First-principles data

* InAlAsSb (P3m1, no. 156): DFT-PBEsol volume 29 Å3/atom
* Ba2Nb5O5N4 (P4/mmm): DFT-r2SCAN total magnetic moment per atom 0.0 μB per atom
* NbRuRhAl (P4mm, no. 99): PBEsol+SOC average DOS within approximately ±0.2 eV of the Fermi level 0.643 states/eV per atom, average Fermi velocity 3.979 10⁵ m/s
* CuGaO2 with 35% CuScO2, doped with 10^17.7 cm⁻³ Na, grown at 950 °C with anion share 0.5 and copper share 0.6 and 10^0 bar of hydrogen, annealed at 500 °C: r²SCAN (remark: hydrogen from H2 or its compound with the anion, whichever gives it the lower chemical potential) log10 of the compensating charge density in e/cm³ 15.32
* KVBr$_6$ (I$\bar{4}$, no. 82): r²SCAN+rVV10 total magnetic moment per atom 0.0 μB per atom
* murdochite-type Ni$_6$MnO$_8$: DFT-PBE (remark: not the ground state) lowest zone-center optical phonon frequency (negative if imaginary) 110.9 cm-1
* YGa2 (P6/mmm), at 2 GPa: vdW-DF-C09 average DOS within approximately ±0.2 eV of the Fermi level 0.465 states/eV per atom, average Fermi velocity 5.847 10⁵ m/s
* Gd$_2$CoMnO$_6$ (P2$_1$/c, no. 14): DFT-PBE mass density 7.68 g cm⁻³, energy above the convex hull of competing phases 15 meV per atom, cohesive energy per atom 5.93 eV per atom